DFT results

compound  symmetry  method  states at the Fermi level [per eV per atom]
Ni4FeY  Cmmm  r²SCAN  0.49
BiY4As2Te  P2/m  r²SCAN+rVV10  0.26
Ga3CuSr2  Fmmm  r²SCAN  0.40
Nb2Ba3S7  I4/mmm  r²SCAN+rVV10  0.23
AgMg4Ca5  P4/mmm  r²SCAN  0.77
Ni19Tb3B10  C2/m  r²SCAN  0.52
RhCoCr2  I4/mmm  r²SCAN  0.86
Ga3Cu2Y2  Cmcm  r²SCAN  0.55
Th2Ni17  P63/mmc  r²SCAN  1.11
Ru2Y2CP2  C2/m  r²SCAN  0.55
GaMnNb6  Pm-3  r²SCAN  0.62
Co6HfSi4  P-6m2  r²SCAN  0.39
Ga3NiV12  Pmmm  r²SCAN  1.08
MnAgLa2Se5  Cmcm  r²SCAN  0.27
AlCrSc2C  P4/mmm  r²SCAN  0.28
CoPd2Se6  C2/m  r²SCAN+rVV10  0.27
Gd2B3C2  Cmmm  r²SCAN  0.23
Ni2RhTe6  P-31m  r²SCAN+rVV10  0.40
CaReN2  P4/mmm  r²SCAN  0.25
Fe4HfSi2  Pnnm  r²SCAN  0.42
Ir4Ru4Ni  I4/mmm  r²SCAN  0.84
SnCdAsP  R3m  r²SCAN+rVV10  0.041
AlMgSrBa  F-43m  r²SCAN  0.93
Cu2NiTa  Pmmn  r²SCAN  0.51
Os2ReLa2B5  C2  r²SCAN  0.19
La8RuRhIr2  P2/m  r²SCAN  0.76
Hf3Sb  I-4  r²SCAN  0.55
In3MgSc12  P4/mmm  r²SCAN  0.73
Co2NiZn  P4mm  r²SCAN  0.62
Ti3Pd7  C2/m  r²SCAN  0.56
Zn6PdCa2  P-3m1  r²SCAN  0.40
CaAuSn  Imm2  r²SCAN  0.33